Simulation summary

Q: What does r2SCAN give for Y4Ta2Ge3C3 in C2/c?
A: The bulk resistivity times mean free path along the axis where the product is largest is 101 ×10⁻¹⁶ Ω m².

Task: estimate the r2SCAN result for LaRhAl4Si2 in I4mm.
Answer: atomic volume 18.3 A^3/atom

Q: What does r2SCAN give for trigonal WLi2F6 in No. 149?
A: The DOS within ~0.2 eV of EF is 1.409 states/eV per atom.

Task: estimate the HSE06 result for trigonal AsP7 in No. 156.
Answer: heat of formation 0.03 eV atom⁻¹

Task: estimate the HSE06+BSE result for tetragonal Zn2CaSrCl8 in No. 82.
Answer: lowest direct exciton binding energy 0.666 eV, energy of the first bright exciton 5.276 eV and index of refraction n at a wavelength of 589 nm accounting for electron-hole attraction 1.907

Q: What does r2SCAN+rVV10 give for rhombohedral Hf4MgTe8 in No. 166?
A: The bulk resistivity times mean free path along the axis where the product is largest is 91.0 ×10⁻¹⁶ Ω m².

Task: estimate the r2SCAN result for cubic GaCoMnTa in No. 216.
Answer: vibrational free energy at 50 K 39 meV atom⁻¹, vibrational free energy at 100 K 37 meV atom⁻¹, vibrational free energy at 200 K 24 meV atom⁻¹, vibrational free energy at 298 K 1 meV atom⁻¹, vibrational free energy at 600 K -113 meV atom⁻¹ and vibrational free energy at 1000 K -322 meV atom⁻¹

Task: estimate the r2SCAN result for HgIn2S4 in Fd-3m.
Answer: minimum Hg–S interatomic distance 2.56 Å and minimum In–S interatomic distance 2.63 Å

Task: estimate the r2SCAN result for BaPd5Ag7 in Imm2.
Answer: reflectance at a wavelength of 450 nm 48 %, reflectance at a wavelength of 550 nm 52 %, reflectance at a wavelength of 633 nm 56 % and reflectance at a wavelength of 650 nm 57 %

Task: estimate the HSE06 + SOC result for tetragonal AlInCu2Se4 in No. 121.
Answer: thermopower S (undoped, a direction, 600 K) -650 μV/K, thermopower S (undoped, a direction, 900 K) -409 μV/K, undoped thermopower at 600 K with ∇T along c -664 μV/K and undoped thermopower at 900 K with ∇T along c -416 μV/K

Task: estimate the r2SCAN result for orthorhombic Pt2Sc in No. 62.
Answer: CIE L* 77, CIELAB red-green coordinate a* 1, b* coordinate in CIELAB colour space 4 and chroma (C*ab) 4

Q: What does r2SCAN give for cubic RhGe2 in No. 225?
A: The DOS within ~0.2 eV of EF is 0.384 states/eV per atom, the mean Fermi velocity ⟨vF⟩ is 7.883 10⁵ m/s, the shear modulus (VRH average) is 18.54 GPa, the Young's modulus (Voigt–Reuss–Hill average) is 53.26 GPa, the c11 is 159.2 GPa and the c12 is 130.1 GPa.

Q: What does r2SCAN give for orthorhombic AlCo5Si2 in No. 71?
A: The modulus of rigidity (G) is 112 GPa and the elastic modulus (E) is 286 GPa.

Task: estimate the r2SCAN result for rhombohedral Al8YLa3 in No. 160.
Answer: volume-specific absorption cross-section σ_abs/V of a small sphere in H₂O (400–700 nm) 13 μm²/μm³ and volume-specific absorption cross-section σ_abs/V of a small sphere in H₂O (700–1350 nm) 3.8 μm²/μm³

Q: What does r2SCAN give for rhombohedral Bi3CmRu4O14 in No. 166?
A: The formation energy with SOC is -1.425 eV atom⁻¹ and the total DOS at the Fermi energy calculated with SOC is 0.26 per eV per atom.

Q: What does PBEsol give for Sb_{Sn} (site 2 of 3) in triclinic ordered Sn0.5Ge0.5 in No. 2 (1 in 12)?
A: The DOS within ~0.4 eV of EF is 0.180 states/eV per atom.